Q: What does r2SCAN with HSE06 band edges give for interstitial Si in chalcopyrite As2BeSi [I-42d]?
A: The (+2/0) transition level above the valence band is 0.84 eV, the (+2/0) transition level below the conduction band is 0.82 eV, the acceptor ionization energy (0/-1) is 1.52 eV and the (0/-1) acceptor level below the conduction band is 0.13 eV.

Task: estimate the r2SCAN with HSE06 band edges result for Mg at the Sc position in InO3Sc [R-3].
Answer: acceptor ionization energy (0/-1) 1.01 eV and (0/-1) acceptor level below the conduction band 3.86 eV

Q: What does HSE06 give for Cl at the O position in BaO9Si4 [P-6c2] (at fractional coordinates (0.11, 0.44, 0.11), position 12l)?
A: The (+1/-1) transition level above the valence band is 4.51 eV and the (+1/-1) transition level below the conduction band is 1.68 eV.

Task: estimate the r2SCAN with HSE06 band edges result for Sr at the Ag position in Ag2O9Ti4 [C2/m] (Wyck. 4i, x/a = 0.06, y/b = 0, z/c = 0.16) (remark: further charges may be stable).
Answer: (+1/0) donor level above the valence band 2.75 eV and donor ionization energy (+1/0) 0.43 eV

Task: estimate the HSE06 result for F on O's site in MgPdPt2O6 [Cmmm] (site 4j at 0 0.15 0.5).
Answer: (+1/0) donor level above the valence band 1.21 eV, donor ionization energy (+1/0) 0.95 eV, acceptor ionization energy (0/-1) 1.51 eV and (0/-1) acceptor level below the conduction band 0.65 eV

Task: estimate the r2SCAN+rVV10 with HSE06 band edges result for N on Te's site in MgCd7Te8 [F-43m] (site 16e at 0.12 0.12 0.12).
Answer: acceptor ionization energy (0/-1) 0.09 eV and (0/-1) acceptor level below the conduction band 1.67 eV

Q: What does HSE06 give for an O monovacancy in BBa3O3P [P63/mmc] (remark: further charges may be stable)?
A: The (+2/+1) double donor level above the valence band is 0.21 eV, the (+2/+1) double donor level below the conduction band is 2.06 eV, the (+1/0) donor level above the valence band is 0.83 eV and the donor ionization energy (+1/0) is 1.44 eV.

Task: estimate the HSE06 result for a Zr monovacancy in S3Zr [P21/m] (remark: further charges may be stable).
Answer: (+1/0) donor level above the valence band 0.22 eV, donor ionization energy (+1/0) 1.76 eV, acceptor ionization energy (0/-1) 1.15 eV and (0/-1) acceptor level below the conduction band 0.83 eV

Q: What does PBE0 give for Si at the Hf position complexed with N at the O position in monoclinic HfO2 [P21/c]?
A: The (+3/+2) triple donor level above the valence band is 2.53 eV and the (+2/-1) transition level above the valence band is 2.56 eV.

Task: estimate the r2SCAN with HSE06 band edges result for Cl at the O position in In6O12Te [R-3] (18f (0.02, 0.22, 0.4)).
Answer: (+1/0) donor level above the valence band 2.86 eV and donor ionization energy (+1/0) 0.01 eV

Task: estimate the r2SCAN with HSE06 band edges result for P at the Ge position in Ge7Si25 [P1] (Wyck. 1a, frac. coords. 0.87 0.37 0.75).
Answer: (+1/0) donor level above the valence band 1.04 eV and donor ionization energy (+1/0) 0.03 eV

Q: What does HSE06 give for O vacancy in CaSi(BO3)2 [R-3]?
A: The (+2/0) transition level above the valence band is 4.29 eV, the (+2/0) transition level below the conduction band is 3.56 eV, the acceptor ionization energy (0/-1) is 6.55 eV, the (0/-1) acceptor level below the conduction band is 1.30 eV, the (-1/-2) double acceptor level above the valence band is 7.34 eV and the (-1/-2) double acceptor level below the conduction band is 0.51 eV.